- Al2La3O9V [C2/m]: r2SCAN+U (remark: has imaginary modes; without LO-TO splitting) maximum zone-center phonon frequency (no LO-TO splitting) 803 cm^-1
- C14H12O4 [P-1]: r2SCAN+rVV10 shifted to the HSE06 gap threshold energy for direct absorption of 1 per micrometer 3.44 eV, theoretical optical absorption onset relative to E_g 0.00 eV, threshold energy for direct absorption of 10 per micrometer 3.48 eV, α_direct at λ = 589 nm 0.00 per μm, maximum theoretical PV efficiency for a 0.5-micrometer-thick absorber (direct absorption only) 1.5 %
- RbCuWO4 [I-4], -1.5% biaxial strain in the (001) plane: DFT-r2SCAN E_strained − E_unstrained 1.936 meV/atom, average of the two in-plane principal stresses (tension taken as positive) -0.953 GPa
- chalcomenite (CuSeO3·2H2O): DFT-r2SCAN (remark: without LO-TO splitting) maximum zone-center phonon frequency (no LO-TO splitting) 3632 cm^-1
- ordered HfTa0.5Nb0.5Si0.5Ge0.5 [C2/c]: WC density of electronic states g(E) within roughly 0.4 eV on either side of the Fermi level 0.493 states/eV per atom
- MoO4Sr2 [Pbca], neutral O monovacancy, Wyckoff 8c, x = -0.0, y = 0.66, z = 0.46, oxygen-rich: r2SCAN+U E_f 5.33 eV
- ordered Sc0.25In0.25Al0.5N [C2/m]: DFT-PBEsol lowest zone-centre optic mode frequency (negative when imaginary) 163.8 cm^-1, average high-frequency dielectric constant 7.522, direction-averaged lattice contribution to the thermal conductivity at 300 K 12.21 W/(m·K), directionally averaged lattice thermal conductivity at 300 K without isotope scattering 12.22 W/(m·K), orientationally averaged refractive index in the long-wavelength limit 2.743
- Au4PdSn3Sr2 [P-4m2]: DFT-r2SCAN principal component of the electric field gradient at the strontium site 1.01 ×10²¹ V/m², EFG asymmetry parameter η at the Sr site 0.28, Sr NQCC (absolute value) 7.44 MHz, highest NQR transition frequency for Sr 1.23 MHz, principal component of the electric field gradient at the palladium site 2.31 ×10²¹ V/m², EFG asymmetry parameter η at the Pd site 0.00